Calculated properties

When C$_{34}$H$_{18}$O$_{20}$Sr$_{5}$ [P-1, triclinic] is calculated with r2SCAN+rVV10, the theoretical min. direct gap is 3.79 eV.

We ran HSE06 on TlScIn$_{2}$Br$_{6}$ [R-3, rhombohedral] and found that its theoretical min. direct gap is 3.24 eV, its theoretical SOC-corrected band gap is 3.14 eV and its theoretical smallest same-k valence-to-conduction gap with SOC is 3.14 eV.